Computed values

Q: What does PBEsol give for Tm3PbC (Pm-3m)?
A: The E<sub>f</sub> is -0.50 eV/atom.

Task: estimate the r2SCAN result for MnNi<sub>2</sub>Pd<sub>8</sub> intermetallic (C2/m).
Answer: magnetisation μ<sub>0M</sub> 0.64 T and electron spin polarisation at ε<sub>F</sub> -69 %

Q: What does r2SCAN give for Cu<sub>6</sub>Ga<sub>6</sub>Sn intermetallic (Immm)?
A: The 5s-projected electron count per Sn site in the occupied bands is 1.6, the DOS-weighted average of E − E<sub>F</sub> over occupied Sn 5s states is -5.97 eV, the 5p-projected electron count per Sn site in the occupied bands is 2.2 and the DOS-weighted average of E − E<sub>F</sub> over occupied Sn 5p states is -4.56 eV.

Task: estimate the r2SCAN result for MgNbRh<sub>2</sub> intermetallic (I4/mmm).
Answer: absorption cross section per unit volume of a small sphere in water from 400 to 700 nm 9.7 μm²/μm³ and absorption cross section per unit volume of a small sphere in water from 700 to 1350 nm 4.7 μm²/μm³